Computed values

Calculations on lanthanum oxyiodide (LaOI) (space group P4/nmm) with SevenNet-0 (machine-learned potential) yield a unit cell volume (6 atoms) of 169.7 Å³. Calculations on Y4Si3Ge5 (space group C2) with DFT-PBEsol yield a unit cell volume (24 atoms) of 485.8 Å³. Calculations on CdZn₃S₄ (space group Amm2) with DFT-PBEsol yield a unit cell volume of 346.5 Å³ and a number of formula units Z of 2. Calculations on NiCuAl₄ (space group Cmmm) with DFT-PBE yield a unit cell volume (Z = 2) of 189.6 Å³. Calculations on half-Heusler NbCoGe with SevenNet-0 (machine-learned potential) yield a unit cell volume (12 atoms) of 192.3 Å³. With DFT-r2SCAN, we obtain for Sr₄Ca₂SSe₃Te₂ (space group C2/m) a unit cell volume of 751.3 Å³, a number of atoms in the cell of 24 and a volume per atom of 31.30 Å³. With PET-OMAD-S (machine-learned potential), we obtain for MgPb₄TeS₃Se (space group Cm) a unit cell volume (Z = 2) of 523.4 Å³. Calculations on delta-AuSn (space group P63/mmc) with HSE12 yield a unit cell volume (4 atoms) of 91.52 Å³ and a volume per atom of 22.88 Å³. Calculations on CaZn₁₀Al₂ (space group Fmmm) with DFT-r2SCAN yield a unit cell volume (52 atoms) of 818.5 Å³. Calculations on KAlSb₄ (space group Pnma) with DFT-r2SCAN yield a unit cell volume of 810.2 Å³, a number of formula units Z of 4 and a volume per atom of 33.76 Å³. Calculations on Mg14ZnFeO16 (space group Pmmm) with r2SCAN+U yield a unit cell volume of 300.5 Å³ and a number of formula units Z of 1. Calculations on Li₄Sb₃Br₃ (space group Cm) with PBEsol+D3(BJ) yield a unit cell volume (20 atoms) of 501.7 Å³. Calculations on Rb3MnF6 (space group I4/mmm) with MACE-MPA-0 (machine-learned potential) yield a unit cell volume of 409.3 Å³ and a number of formula units Z of 2. Calculations on MgScGaO₄ (space group R3m) with MACE-MPA-0 (machine-learned potential) yield a unit cell volume (hexagonal axes) of 243.7 Å³ and a number of formula units Z of 3. Calculations on body-centered orthorhombic beryllium hydride with HSEsol yield a unit cell volume of 266.4 Å³, a number of atoms in the cell of 36 and a volume per atom of 7.400 Å³. Calculations on C₂₀H₂₀MnN₆O₁₀ (space group P1̄) with r2SCAN+rVV10 yield a unit cell volume (57 atoms) of 535.2 Å³. With DFT-r2SCAN, we obtain for Hf3Ta2Ga2Si (space group Cmcm) a unit cell volume (Z = 4) of 574.1 Å³. With DFT-r2SCAN, we obtain for Sr₃Pt₄Ge₄ (space group Immm) a unit cell volume of 480.9 Å³ and a number of formula units Z of 2. Calculations on 1T-calcium iodide with r2SCAN+D3(BJ) yield a unit cell volume (3 atoms) of 121.4 Å³ and a volume per atom of 40.46 Å³. Calculations on PbSi₆C (space group P3m1) with DFT (LDA) yield a unit cell volume of 145.8 Å³ and a number of atoms in the cell of 8. With DFT (LDA), we obtain for Ni₃Sn₄ (space group C2/m) a unit cell volume of 237.0 Å³ and a number of atoms in the cell of 14. Calculations on TiCo2Ni (space group P4/mmm) with DFT-r2SCAN yield a unit cell volume (Z = 1) of 46.24 Å³. Calculations on PrAuIn (space group P6̄2m) with DFT-r2SCAN yield a unit cell volume of 222.7 Å³ and a number of formula units Z of 3. Calculations on MgZnSi₂O₆ (space group R3) with PBE+D3 yield a unit cell volume (hexagonal axes) of 273.9 Å³ and a number of formula units Z of 3.